Computed values

formula & symmetry & functional & result \\
\hline
Br$_6$NaNpTl & No. 163 & r2SCAN+U & volume of the conventional unit cell 673.7 Å³; number of formula units Z 2 \\
BiLaSe & No. 129 & r2SCAN+rVV10 & cell volume 175.8 Å³; number of formula units Z 2; volume per atom 29.30 Å³ \\
Ag$_2$Br$_6$Re & No. 148 & r2SCAN+rVV10 & cell volume V (hexagonal axes) 723.3 Å³; number of atoms in the cell 27 \\
Bi$_2$Pb$_2$Te$_5$ & No. 8 & DFT (PBEsol) & cell volume (18 atoms) 627.1 Å³ \\
BrK$_3$O$_4$ & No. 139 & DFT (r2SCAN) & cell volume V 357.9 Å³; number of atoms in the cell 16 \\
Ga$_4$GeSb$_2$Se & No. 121 & hybrid DFT (HSE06) & conventional cell volume 424.3 Å³; number of atoms in the cell 16 \\
Ca4Pt & I41/amd & DFT (r2SCAN) & unit cell volume (Z = 4) 691.6 Å³; volume per atom 34.58 Å³ \\
Bi$_8$La$_4$Zn$_3$ & No. 121 & r2SCAN+rVV10 & unit-cell volume (Z = 2) 872.4 Å³; volume per atom 29.08 Å³ \\